Calculated properties

Task: estimate the r2SCAN+rVV10 result for SmKGeSe₄ [#4].
Answer: K0 26 GPa